Compound  Space group  Theory  Result
BiScO4  P-421m  r2SCAN  unit cell volume (12 atoms) 155.4 Å³
Th$_2$Bi  No. 139  r2SCAN  cell volume 384.8 Å³; number of atoms in the cell 12
Pt2HgSb  Pbcm  r2SCAN  unit cell volume (Z = 4) 329.3 Å³
MgLaNi$_2$Si$_2$  No. 164  LAK  cell volume (Z = 1) 104.5 Å³; volume per atom 17.41 Å³
InTiO$_3$  No. 162  HSE06  cell volume (Z = 2) 154.9 Å³
W$_3$CrSi$_2$C$_6$  No. 156  MACE-MPA-0 (machine-learned potential)  unit cell volume (12 atoms) 138.2 Å³; volume per atom 11.51 Å³
NbRuNiAl  No. 216  r2SCAN  unit cell volume 224.7 Å³; number of atoms in the cell 16
Ga2BAs3  Imm2  r2SCAN  cell volume V (12 atoms) 232.9 Å³; volume per atom 19.41 Å³
V6MoFe  P4/mmm  PBEsol  unit cell volume 102.6 Å³; number of atoms in the cell 8; volume per atom 12.83 Å³
HfNb$_3$CN$_3$  No. 156  r2SCAN  cell volume V (8 atoms) 88.13 Å³
SnGeTe2  R-3m  r2SCAN+rVV10  cell volume (hexagonal axes) 347.2 Å³; number of formula units Z 3; volume per atom 28.93 Å³
La$_2$HfO$_2$  No. 139  AM05  volume of the unit cell 239.5 Å³; number of atoms in the cell 10; volume per atom 23.95 Å³